Simulation summary

Formula, Space group, Theory, Computed direct band gap [eV], Computed band gap with SOC [eV]
KCuF4, P21/c, HSE, 3.62, 3.56
CaCe2PN5, I4/mcm, HSE, 1.63, 1.45